Calculated properties

## Ni2Ge3O8 (#64)
r2SCAN+U results
largest site-resolved magnetic moment: 1.68 Bohr magnetons
magnetisation μ_0M: 0.00 T
ferromagnetic stabilization energy relative to the lowest competing magnetic order: -6 meV per magnetic atom

## Mn2Ag3Sr4O4S4 (#72), (001) facet
r2SCAN results
surface energy: 0.69 J/m²

## Y2IrSi (P21/m)
r2SCAN results
V/N: 22.1 Å^3/atom

## NaI(100) on HgCdTe2(001) [zincblende (100)]
r2SCAN+rVV10 with HSE06 band edges results
ΔE_v (film relative to the substrate): -1.34 eV
ΔE_c (film relative to the substrate): 2.70 eV

## PbHfS3 (Pm-3m)
WC results
m_e*: 0.23 m_e

## GaLaSe2 (#4)
TASK results
calculated minimum direct band gap: 1.503 eV

## Ti3ZrC2 (#164)
r2SCAN results
site-resolved magnetic moment (Zr): 0.03 Bohr magnetons
site-resolved magnetic moment (Ti): 0.05 Bohr magnetons

## Ti2Zn3O7 (#36), (100) facet
r2SCAN results
surface energy: 1.02 J/m²